* Ca3Mn2N4 (calcium manganese nitride) [Pnna]: r2SCAN shifted to the HSE06 gap calculated absorption onset energy minus bandgap 0.05 eV, photon energy hν at the 10 per micron onset of direct absorption 1.67 eV, linear absorption coefficient (direct transitions, 589 nm) 23 per μm, limiting efficiency of a 0.5-micrometre-thick solar cell based on the direct absorption spectrum 31.1 %
* Ag3HfF7 (silver hafnium fluoride) [Cm]: SevenNet-0 (machine-learned potential) mean atomic volume 15.8 A^3/atom
* TaNbN2 (tantalum niobium nitride) [P3m1], (10-11) facet: DFT (r2SCAN) surface energy 2.84 J/m²
* Mg2Pt2Ga3 [C2/m]: DFT (r2SCAN) E_form -0.69 eV atom⁻¹
* Na3Li3CoF8 (sodium lithium cobalt fluoride) [C2/m]: r2SCAN+U E above hull 50 meV per atom, ρ 3.06 g/cm^3
* CdSb2Se2S2 [C2/m], (001) facet: r2SCAN+D4 surface energy 0.16 J/m²
* Sc3HfSb2C2 [P3m1]: DFT (PBEsol) lowest optical-branch frequency at the BZ center (negative for an imaginary mode) 59.53 1/cm
* intermetallic VCu3 [Pm-3m]: r2SCAN+rVV10 near-Fermi-level density of states (DOS, window half-width ≈ 0.2 eV) 0.531 states/eV per atom, average Fermi velocity 4.003 10⁵ m/s, spin polarization near the Fermi level -8.25 %, largest local spin magnetic moment μ_spin 2.346 Bohr magnetons
* barium hexafluoroiridate(IV) [R-3]: DFT (r2SCAN) iridium site moment 0.52 Bohr magnetons, fluorine site moment 0.04 Bohr magnetons
* Ca3W2N6 (calcium tungsten nitride) [I4/mmm], ε_biax = -3.6% in the (001) plane: DFT (PBEsol) lowest optical-branch frequency at the BZ center (negative for an imaginary mode) 74.50 1/cm
* Mg4TeSe3 [R3m], Vac(Te): r2SCAN+rVV10 with HSE06 band edges ε(2+/+) − E_v 0.79 eV, E_c − ε(2+/+) 1.66 eV, ε(+/0) − E_v 0.86 eV, E_c − ε(+/0) 1.59 eV
* Zn2SiTe4 [I-42m]: HSE06 with spin–orbit coupling Seebeck coefficient S (undoped, DOS scattering, 900 K) -485 μV K⁻¹
* LiSbTe3O12 [P2]: DFT (r2SCAN) E_form -1.19 eV atom⁻¹
* Ca4Ag2O (calcium silver oxide) [I4/mmm]: DFT (r2SCAN) average net Bader charge per Ca atom 1.35 e, average net Bader charge per Ag atom -1.91 e, average net Bader charge per O atom -1.57 e
* intermetallic UIrPt4 [F-43m]: DFT (r2SCAN) reflectivity at 450 nm 62 %, reflectivity at 550 nm 65 %, reflectivity at 633 nm 64 %, reflectivity at 650 nm 64 %
* intermetallic WMo [P4/nmm], (101) facet, half a layer of Mo termination above WMo: DFT (r2SCAN) WF 3.88 eV
* Ga2SbP [I-42d], P(i): r2SCAN with HSE06 band edges free-to-bound emission linewidth at 300 K (electron capture in charge state 0) 0.28 eV
* intermetallic CrMnRu4Ga2 [P4/mmm]: DFT (r2SCAN) bulk modulus B_0 222 GPa
* Ag3CuSe2 (silver copper selenide) [I4132]: DFT (r2SCAN) E above hull 5 meV per atom, cohesive energy E_c 3.06 eV atom⁻¹, ρ 7.37 g/cm^3; vs measured: Ag1.5Cu0.5Se (alloy, fcc, Fm-3m): density 7.9 g/cm³ (573 K, X-ray diffraction)
* intermetallic BaRh2In2 [C2/m]: DFT (r2SCAN) distance between nearest rhodium atoms 2.65 angstrom, Rh–In nearest-neighbor distance 2.68 angstrom, Ba–Rh nearest-neighbor distance 3.15 angstrom
* Fe2Co3Ge (iron cobalt germanide) [P-3m1]: DFT (r2SCAN) (remark: doubtful) near-Fermi-level density of states (DOS, window half-width ≈ 0.4 eV) 0.357 states/eV per atom, spin polarization near the Fermi level -17.36 %
* Sr2Cu(HSeO3)2(SeO3)2 [P-1]: DFT (r2SCAN) C45 -0.3 GPa, C46 1.9 GPa, C56 6.1 GPa
* SrTe2F10 [C2/c]: r2SCAN+rVV10 effective mass of electrons 1.30 mₑ
* Pt2Cu5B (platinum copper boride) [Pbam]: DFT (r2SCAN) Pt 5d projected DOS at the Fermi level (states/eV per Pt atom) 0.30, Cu 3d projected DOS at the Fermi level (states/eV per Cu atom) 0.11, B 2p projected DOS at the Fermi level (states/eV per B atom) 0.32
* Pd4In [C2/m]: DFT (r2SCAN) mean atomic volume 15.9 A^3/atom
* CaTe2 [Pa-3], F on Te's site: DD-RSH-CAM ε(+/-) − E_v 0.93 eV, E_c − ε(+/-) 2.04 eV
* hafnium oxide (010) [Pbca]/cubic strontium telluride (100) heterojunction: r2SCAN+rVV10 with HSE06 band edges VBO (HfO2 − SrTe) -3.21 eV, CBO (HfO2 − SrTe) 0.61 eV
* intermetallic Ni2PtIn [P4/mmm]: r2SCAN with spin–orbit coupling magnetic anisotropy constant K 0.98 MJ/m³, MAE 0.17 meV per magnetic atom, spin-only magnetisation 0.20 T
* intermetallic CaLaNi [I4mm]: DFT (r2SCAN) unit-cell parameter a 3.524 angstrom, lattice parameter c 13.43 angstrom, ρ 4.733 g/cm^3, average distance from each atom to its closest neighbor 2.967 angstrom
* Sc2CoAs (scandium cobalt arsenide) [P21/m]: DFT (r2SCAN) magnitude of the As quadrupole coupling constant 31.8 MHz, highest NQR transition frequency for As 16.7 MHz
* Hf4InGaN2 (hafnium indium gallium nitride) [P-6m2], (11-20) facet, 4.8 Å thick: optB88-vdW (remark: doubtful: it includes the strain energy of another functional's geometry) surface energy 1.96 J/m²
* BaAgScSe3 (barium silver scandium selenide) [P21/m]: r2SCAN+rVV10 EFG V_zz (Ag) 2.36 ×10²¹ V/m², EFG asymmetry parameter η at the Ag site 0.32, EFG V_zz (Ba) 2.85 ×10²¹ V/m², EFG asymmetry parameter η at the Ba site 0.64, magnitude of the Ba quadrupole coupling constant 16.3 MHz, highest NQR transition frequency for Ba 8.68 MHz